Calculated properties

| compound | space group | system | method | remark | result |
|---|---|---|---|---|---|
| HfCoIn | Cmcm, No. 63 | - | r2SCAN | - | electrons per atom (filled shells, Hf 5d) 3.1; band centre from the Fermi level (filled shells, Hf 5d) -2.36 eV; electrons per atom (filled shells, Co 3d) 7.9; band centre from the Fermi level (filled shells, Co 3d) -1.94 eV; electrons per atom (filled shells, In 5s) 1.1; band centre from the Fermi level (filled shells, In 5s) -5.65 eV |
| amorphous Sn–O (33.3 at.% Sn and 66.7 at.% O) | - | substitutional molybdenum on the tin site, site-averaged | HSE06 | this method failed its lab check; a learned potential made the glass; often metastable | transition level above valence band (+1/0) 2.88 eV; transition level below conduction band (+1/0) -0.60 eV |
| La5Rh3Ga2 | I213, No. 199 | - | r2SCAN | - | nearest neighbours (Rh–Ga) 2.68 Å; nearest neighbours (La–Rh) 2.83 Å |
| YLiSTe | R-3m, No. 166 | - | PBEsol | - | mean electron mass 1.15 m_e |